First-principles data

Ba5SrS2Se4 (C2/m, No. 12) by PET-OMAD-S (machine-learned potential) -> volume of the conventional unit cell (24 atoms) 798.9 Å³
ScTaS4 (P2/m, No. 10) by r2SCAN+D3(BJ) -> volume of the conventional unit cell 126.4 Å³, number of formula units Z 1, volume per atom 21.06 Å³
K3Ag3P2 (R-3m, No. 166) by r2SCAN -> volume of the conventional unit cell (hexagonal axes) 633.6 Å³, number of atoms in the cell 24
Cs2MnBr6 (Fm-3m) by PBE -> volume of the conventional unit cell 1328 Å³, number of atoms in the cell 36
CuSbZr2O6 (P4/mmm, No. 123) by PBE -> volume of the conventional unit cell 138.4 Å³, number of atoms in the cell 10
SnLaCuAsP (Cm, No. 8) by PBEsol -> volume of the conventional unit cell (30 atoms) 680.1 Å³, volume per atom 22.67 Å³
AgBiSbAs5P8 (Pnma, No. 62) by r2SCAN -> volume of the conventional unit cell 1718 Å³, number of atoms in the cell 64
Pt7Co4 (P-1, No. 2) by r2SCAN -> volume of the conventional unit cell (11 atoms) 154.7 Å³
NbRu5Ge4 (P4/mmm, No. 123) by PBEsol -> volume of the conventional unit cell (Z = 1) 138.4 Å³
CsCl-type ZrRh by r2SCAN -> volume of the conventional unit cell (Z = 1) 35.35 Å³
Ti3Ga3Al2 (Pmmm, No. 47) by PBEsol -> volume of the conventional unit cell 122.6 Å³, number of formula units Z 1, volume per atom 15.32 Å³
Lu2SnTe4 (P63/mmc, No. 194) by r2SCAN+rVV10 -> volume of the conventional unit cell (14 atoms) 458.9 Å³
MgMnSn (P4/nmm, No. 129) by r2SCAN -> volume of the conventional unit cell (6 atoms) 125.7 Å³
Sc2Te4O11 (C2/c, No. 15) by r2SCAN -> volume of the conventional unit cell 913.2 Å³, number of atoms in the cell 68
CuAlTe2 (R3m, No. 160) by optB88-vdW -> volume of the conventional unit cell (hexagonal axes) 338.5 Å³, number of formula units Z 3
CaPbSe2 (P4/mmm) by LDA -> volume of the conventional unit cell 104.5 Å³, number of atoms in the cell 4
Hf3WAl2C2 (P3m1, No. 156) by r2SCAN -> volume of the conventional unit cell (8 atoms) 124.2 Å³
BeCdSSe (Pmm2, No. 25) by PBEsol -> volume of the conventional unit cell 81.68 Å³, number of formula units Z 1
Ni2AlSi (P21) by r2SCAN -> volume of the conventional unit cell (Z = 2) 91.68 Å³, volume per atom 11.46 Å³
CsZnNiF6 (Imma, No. 74) by r2SCAN+U -> volume of the conventional unit cell (Z = 4) 534.6 Å³, volume per atom 14.85 Å³
Sc3InAl4N8 (R-3m, No. 166) by PET-MAD-S 1.6+D3(BJ) (machine-learned potential) -> volume of the conventional unit cell (hexagonal axes) 469.2 Å³, number of formula units Z 3
LiCeTe2 (R-3m, No. 166) by r2SCAN+rVV10 -> volume of the conventional unit cell (hexagonal axes, Z = 3) 369.2 Å³
delafossite CuAlO2 (R-3m, No. 166) by PET-OMat-S (machine-learned potential) -> volume of the conventional unit cell (hexagonal axes, Z = 3) 122.4 Å³
TlVO3 (Pnma, No. 62) by r2SCAN+U+rVV10 -> volume of the conventional unit cell (20 atoms) 328.4 Å³
ordered Si2.5Ge0.5C2 (Imm2, No. 44) by PBEsol -> volume of the conventional unit cell (20 atoms) 237.3 Å³
TiGaAl2 (I4/mmm, No. 139) by r2SCAN -> volume of the conventional unit cell 124.9 Å³, number of formula units Z 2, volume per atom 15.61 Å³
MgTiCo2 (P4/mmm, No. 123) by r2SCAN -> volume of the conventional unit cell (4 atoms) 54.20 Å³
ScAuSi (F-43m, No. 216) by PBEsol -> volume of the conventional unit cell 228.5 Å³, number of formula units Z 4
Mg5RhCu (P4/mmm, No. 123) by PBEsol -> volume of the conventional unit cell (Z = 1) 131.2 Å³
LiCu3Ge (P21/m, No. 11) by r2SCAN -> volume of the conventional unit cell (10 atoms) 122.4 Å³, volume per atom 12.24 Å³
zinc-blende MgS by r2SCAN -> volume of the conventional unit cell 181.6 Å³, number of atoms in the cell 8
SiO2 (P6422, No. 181) by PET-OMat-S (machine-learned potential) -> volume of the conventional unit cell 126.2 Å³, number of formula units Z 3, volume per atom 14.02 Å³